DFT results

CrMnS4 (P2/m)
functional: r2SCAN + spin-orbit coupling
spin magnetisation: 0.57 T

Nb2CrS6 (C2/m)
functional: r2SCAN + spin-orbit coupling
spin magnetisation: 0.17 T

TaMnTe4 (P2/m)
functional: r2SCAN + spin-orbit coupling
spin magnetisation: 0.28 T

Fe2CrC (Pnma)
functional: r2SCAN + spin-orbit coupling
spin magnetisation: 0.59 T

Pt2Pd6Fe (P4_2/mnm)
functional: r2SCAN + spin-orbit coupling
spin magnetisation: 0.55 T

Co3ScC (Pm-3m)
functional: r2SCAN + spin-orbit coupling
spin magnetisation: 0.66 T

RhNiFeTi (Pmmm)
functional: r2SCAN + spin-orbit coupling
spin magnetisation: 0.62 T

W3MnB3 (Cmcm)
functional: r2SCAN + spin-orbit coupling
spin magnetisation: 0.29 T